At the r2SCAN + spin-orbit coupling level, La₂OTe₂ (Ibam, no. 72) (remark: The undoped crystal's own electrons and holes change the coefficient by 10 μV/K or more up to 10¹⁸ per cm³ at 600 K and up to 10¹⁹ at 900 K, and the second set's often at heavier doping and lower temperature too. Those values, of which some even have their sign reversed, hang on the gap, and on giving electrons and holes the same relaxation time. r2SCAN usually makes a gap too narrow. HSE06 gives these bands a gap of 0.59 eV) shows a undoped conductivity over relaxation time (300 K) of 0.00066 ×10¹⁸ per Ω m s, a undoped conductivity over relaxation time (600 K) of 0.071 ×10¹⁸ per Ω m s and a undoped conductivity over relaxation time (900 K) of 0.43 ×10¹⁸ per Ω m s.
According to r2SCAN + spin-orbit coupling, Hg₂CdTeSe₂ (Cmc2₁, no. 36) (remark: The undoped crystal's own electrons and holes change the coefficient by 10 μV/K or more up to 10¹⁹ per cm³ at 300 K, up to 10²⁰ at 600 K and up to 10²⁰ at 900 K, and the second set's often at heavier doping and lower temperature too. Those values, of which some even have their sign reversed, hang on the gap, and on giving electrons and holes the same relaxation time. r2SCAN usually makes a gap too narrow. HSE06 gives these bands a gap of 0.29 eV) has a undoped conductivity over relaxation time (300 K) of 0.43 ×10¹⁸ per Ω m s, a undoped conductivity over relaxation time (600 K) of 1.2 ×10¹⁸ per Ω m s and a undoped conductivity over relaxation time (900 K) of 2.3 ×10¹⁸ per Ω m s.
At the r2SCAN + spin-orbit coupling level, TiRhBi (F-43m) (remark: The undoped crystal's own electrons and holes change the coefficient by 10 μV/K or more up to 10¹⁹ per cm³ at 900 K, and the second set's often at heavier doping and lower temperature too. Those values hang on the gap, and on giving electrons and holes the same relaxation time) shows a undoped conductivity over relaxation time (600 K) of 0.0031 ×10¹⁸ per Ω m s and a undoped conductivity over relaxation time (900 K) of 0.11 ×10¹⁸ per Ω m s.
According to r2SCAN + spin-orbit coupling, Tl₆TeO₁₂ (R-3, no. 148) (remark: The undoped crystal's own electrons and holes change the coefficient by 10 μV/K or more up to 10²⁰ per cm³ at 300 K, up to 10²¹ at 600 K and up to 10²¹ at 900 K, and the second set's often at heavier doping and lower temperature too. Those values, of which some even have their sign reversed, hang on the gap, and on giving electrons and holes the same relaxation time. r2SCAN usually makes a gap too narrow. HSE06 gives these bands a gap of 0.81 eV; The holes are so heavy that they may hop rather than move in bands, which the calculation assumes) has a undoped conductivity over relaxation time (a, 300 K) of 0.76 ×10¹⁸ per Ω m s, a undoped conductivity over relaxation time (a, 600 K) of 3.7 ×10¹⁸ per Ω m s, a undoped conductivity over relaxation time (a, 900 K) of 7.6 ×10¹⁸ per Ω m s, a undoped conductivity over relaxation time (c, 300 K) of 0.89 ×10¹⁸ per Ω m s, a undoped conductivity over relaxation time (c, 600 K) of 3.7 ×10¹⁸ per Ω m s and a undoped conductivity over relaxation time (c, 900 K) of 7.4 ×10¹⁸ per Ω m s.